DFT results

C18H12F4MnN2O6 (#2); r²SCAN+rVV10; distance to the convex hull 283 meV atom⁻¹; E_coh 5.20 eV atom⁻¹; ρ 1.93 g cm⁻³
LiGe3P3 (#26); r2SCAN; distance to the convex hull 3 meV atom⁻¹; E_coh 3.55 eV atom⁻¹; ρ 3.64 g cm⁻³
Hf3O3N2 (#63); r2SCAN; distance to the convex hull 25 meV atom⁻¹; E_coh 7.61 eV atom⁻¹; ρ 9.10 g cm⁻³; formation energy with SOC -2.958 eV atom⁻¹
full-Heusler Ba2AuSb; r²SCAN+rVV10; distance to the convex hull 13 meV atom⁻¹; E_coh 3.87 eV atom⁻¹; ρ 7.15 g cm⁻³; formation energy with SOC -1.082 eV atom⁻¹
RbPuCl6 (P-31c); r²SCAN+rVV10; distance to the convex hull 60 meV atom⁻¹; E_coh 3.48 eV atom⁻¹; ρ 3.53 g cm⁻³; formation energy with SOC -1.965 eV atom⁻¹
GeB2O5 (#1); r²SCAN+rVV10; distance to the convex hull 125 meV atom⁻¹; E_coh 6.07 eV atom⁻¹; ρ 2.87 g cm⁻³
PNF2 (#36); r²SCAN+rVV10; distance to the convex hull 0.0 meV atom⁻¹; E_coh 4.49 eV atom⁻¹; ρ 2.61 g cm⁻³; vs expt.: PNF2 (monoclinic, high-temperature form, P21/c): density = 2.22 g/cm³ (X-ray)
Cs2Li2ThTe4 (#12); r²SCAN+rVV10; distance to the convex hull 0.0 meV atom⁻¹; E_coh 3.77 eV atom⁻¹; ρ 5.20 g cm⁻³; formation energy with SOC -1.412 eV atom⁻¹
Sb2C4O5F12 (C2/c); r²SCAN+rVV10; distance to the convex hull 175 meV atom⁻¹; E_coh 4.48 eV atom⁻¹; ρ 3.21 g cm⁻³; formation energy with SOC -1.812 eV atom⁻¹
BaGeO3 (#2); r2SCAN; distance to the convex hull 6 meV atom⁻¹; E_coh 5.38 eV atom⁻¹; ρ 5.02 g cm⁻³; vs expt.: BaGeO3 (hexagonal): density = 4.73 g/cm³
EuGdCuO4 (#107); r2SCAN; distance to the convex hull 1 meV atom⁻¹; E_coh 5.74 eV atom⁻¹; ρ 8.08 g cm⁻³
NaNiScF6 (#163); r²SCAN+U; distance to the convex hull 35 meV atom⁻¹; ρ 3.39 g cm⁻³
LiTlNpBr5 (C2/c); r²SCAN+rVV10; distance to the convex hull 81 meV atom⁻¹; E_coh 3.62 eV atom⁻¹; ρ 5.19 g cm⁻³; formation energy with SOC -1.528 eV atom⁻¹
TlFeCr2O8 (C2/m); r²SCAN+U; distance to the convex hull 0.0 meV atom⁻¹; ρ 4.38 g cm⁻³; formation energy with SOC -1.603 eV atom⁻¹
Th3P4 (#220); r2SCAN; distance to the convex hull 0.0 meV atom⁻¹; E_coh 6.11 eV atom⁻¹; ρ 8.34 g cm⁻³; formation energy with SOC -1.631 eV atom⁻¹; vs expt.: density = 8.44 g/cm³ (cubic, 298 K), formation enthalpy = -273 kcal/mol, or -1.691 eV/atom (single crystal, 298 K)
Ce2TiO5 (#62); r²SCAN+U; distance to the convex hull 0.0 meV atom⁻¹; ρ 5.61 g cm⁻³
beta-Cd3TeO6; r2SCAN; distance to the convex hull 0.0 meV atom⁻¹; E_coh 3.57 eV atom⁻¹; ρ 6.88 g cm⁻³; formation energy with SOC -1.306 eV atom⁻¹
TbNi(SO4)(OH)3 (#62); r²SCAN+U (remark: 4f levels left out); distance to the convex hull 0.0 meV atom⁻¹; ρ 4.65 g cm⁻³; total magnetic moment without the 4f contribution 0.00 μB per formula unit
CsPmMnBr6 (P312); r²SCAN+U+rVV10 (remark: 4f levels left out); distance to the convex hull 66 meV atom⁻¹; ρ 3.80 g cm⁻³; total magnetic moment without the 4f contribution 5 μB per formula unit
KCuP2S5 (#14); r2SCAN; distance to the convex hull 0.0 meV atom⁻¹; E_coh 3.52 eV atom⁻¹; ρ 2.58 g cm⁻³
NdH2I (#166); r²SCAN+rVV10 (remark: 4f levels left out); distance to the convex hull 0.0 meV atom⁻¹; ρ 5.83 g cm⁻³; formation energy with SOC -1.063 eV atom⁻¹
KAlH4 (Pnma); r2SCAN; distance to the convex hull 0.0 meV atom⁻¹; E_coh 2.57 eV atom⁻¹; ρ 1.28 g cm⁻³; vs expt.: density = 1.24 g/cm³
C12H6CdF2N2O4 (#15); r²SCAN+rVV10; distance to the convex hull 282 meV atom⁻¹; E_coh 5.30 eV atom⁻¹; ρ 2.35 g cm⁻³
Rb3Fe2Se4 (#62); r²SCAN+rVV10; distance to the convex hull 0.0 meV atom⁻¹; E_coh 3.59 eV atom⁻¹; ρ 4.23 g cm⁻³